| Compound | Symmetry | System | Functional | Result |
|---|---|---|---|---|
| KTlI₂(112̄0) surface | R3̄m, rhombohedral | 4.9 Å thick layer | r²SCAN | surface energy per unit area 0.1 J/m² |
| LaPd2Al3 | P6/mmm | - | r²SCAN | a-axis plasma energy 5.8 eV; Drude plasma energy ħω_p in the c direction 5.1 eV |
| Ba₂InTe₄ | P2₁/m, monoclinic | +2% isotropic strain within the (001) plane | PET-OMAD-S (machine-learned potential) | E(ε) − E(0) 3.896 meV per atom; mean biaxial stress (tension positive) 0.794 GPa |
| Pd₆PtAg | Fm3̄m, cubic | - | r²SCAN | nearest-neighbour Pd–Ag distance 2.78 Å; Pd–Pd nearest-neighbor distance 2.78 Å; nearest-neighbour Pd–Pt distance 2.78 Å |